Computed values

Calculations on Pd<sub>2</sub>Si in No. 189 with SevenNet-0 (machine-learned potential) (remark: doubtful: it relaxed to a cell whose proportions differ from the given one's by over 8%) yield a unit cell volume of 131.5 Å³, a number of formula units Z of 3 and a volume per atom of 14.61 Å³.

Calculations on InSnAsO6 in P-31c with r2SCAN+rVV10 yield a unit cell volume (18 atoms) of 202.3 Å³.

Calculations on AlB2-type CrB<sub>2</sub> with PBE0 yield a unit cell volume (Z = 1) of 23.76 Å³.

With r2SCAN+rVV10, we obtain for Ge<sub>4</sub>Se<sub>3</sub>S in No. 166 a unit cell volume (hexagonal axes) of 1110 Å³ and a number of formula units Z of 6.